{"compound": "HgCu2GeSe2S2", "space_group": "C2, monoclinic", "method": "r²SCAN", "Ge 4p electron count per atom (filled states)": 2.2, "Se 4p electron count per atom (filled states)": 4.7, "occupied Se 4p band center relative to the valence band maximum [eV]": -3.65, "S 3p electron count per atom (filled states)": 4.8, "occupied S 3p band center relative to the valence band maximum [eV]": -4.21}
{"compound": "BaB2O4", "space_group": "R-3c", "method": "r²SCAN", "Ba 5p electron count per atom (filled states)": 5.9, "occupied Ba 5p band center relative to the valence band maximum [eV]": -9.95, "B 2p electron count per atom (filled states)": 1.1, "occupied B 2p band center relative to the valence band maximum [eV]": -4.68, "O 2p electron count per atom (filled states)": 5.0, "occupied O 2p band center relative to the valence band maximum [eV]": -2.64}
{"compound": "CuCrO3", "space_group": "P-1", "method": "r2SCAN+U", "Cu 3d electron count per atom (filled states)": 9.2, "occupied Cu 3d band center relative to the valence band maximum [eV]": -3.87, "Cr 3d electron count per atom (filled states)": 4.0, "occupied Cr 3d band center relative to the valence band maximum [eV]": -3.61, "O 2p electron count per atom (filled states)": 4.9, "occupied O 2p band center relative to the valence band maximum [eV]": -4.00}
{"compound": "cubic antiperovskite rubidium auride oxide", "method": "r2SCAN+rVV10", "Rb 4p electron count per atom (filled states)": 6.0, "occupied Rb 4p band center relative to the valence band maximum [eV]": -11.65, "Au 5d electron count per atom (filled states)": 10, "occupied Au 5d band center relative to the valence band maximum [eV]": -3.75, "O 2p electron count per atom (filled states)": 5.4, "occupied O 2p band center relative to the valence band maximum [eV]": -0.58}
{"compound": "RuSc3Y3Te2", "space_group": "P-62m, hexagonal", "method": "r²SCAN", "Te 5s electron count per atom (filled states)": 1.6, "E_F-referenced center of mass of the occupied Te 5s partial DOS [eV]": -12.80, "Te 5p electron count per atom (filled states)": 4.5, "E_F-referenced center of mass of the occupied Te 5p partial DOS [eV]": -4.62}
{"compound": "Tm2Os3Ga10", "space_group": "P4/mbm", "method": "r²SCAN", "Ga 4p electron count per atom (filled states)": 2.1, "E_F-referenced center of mass of the occupied Ga 4p partial DOS [eV]": -3.92}
{"compound": "PdMnAgO4", "space_group": "Imma, orthorhombic", "method": "r2SCAN+U", "O 2p electron count per atom (filled states)": 5.0, "occupied O 2p band center relative to the valence band maximum [eV]": -4.31}
{"compound": "Zn2Sr3O4Cl2", "space_group": "I4/mmm, tetragonal", "method": "r²SCAN", "Zn 3d electron count per atom (filled states)": 9.9, "occupied Zn 3d band center relative to the valence band maximum [eV]": -6.42, "O 2p electron count per atom (filled states)": 5.4, "occupied O 2p band center relative to the valence band maximum [eV]": -2.96, "Cl 3p electron count per atom (filled states)": 5.7, "occupied Cl 3p band center relative to the valence band maximum [eV]": -4.54}
{"compound": "La3CaN", "space_group": "Pm-3m, cubic", "method": "r2SCAN+rVV10", "La 5d electron count per atom (filled states)": 2.2, "E_F-referenced center of mass of the occupied La 5d partial DOS [eV]": -1.04, "La 4f electron count per atom (filled states)": 0.1, "E_F-referenced center of mass of the occupied La 4f partial DOS [eV]": -1.42, "N 2p electron count per atom (filled states)": 4.0, "E_F-referenced center of mass of the occupied N 2p partial DOS [eV]": -2.57}
{"compound": "ZnCo2La6", "space_group": "Immm, orthorhombic", "method": "r²SCAN", "Zn 3d electron count per atom (filled states)": 9.9, "E_F-referenced center of mass of the occupied Zn 3d partial DOS [eV]": -7.08}
{"compound": "Ga2CuPt4La", "space_group": "R-3m, rhombohedral", "method": "r²SCAN", "Cu 3d electron count per atom (filled states)": 9.7, "E_F-referenced center of mass of the occupied Cu 3d partial DOS [eV]": -2.64, "Ga 4s electron count per atom (filled states)": 1.2, "E_F-referenced center of mass of the occupied Ga 4s partial DOS [eV]": -7.30, "Ga 4p electron count per atom (filled states)": 2.3, "E_F-referenced center of mass of the occupied Ga 4p partial DOS [eV]": -4.05}
{"compound": "Cs2TlTaO4", "space_group": "Imm2", "method": "r²SCAN", "Cs 5p electron count per atom (filled states)": 5.9, "occupied Cs 5p band center relative to the valence band maximum [eV]": -6.88, "Tl 6s electron count per atom (filled states)": 1.7, "occupied Tl 6s band center relative to the valence band maximum [eV]": -3.09, "Tl 6p electron count per atom (filled states)": 0.8, "occupied Tl 6p band center relative to the valence band maximum [eV]": -2.19}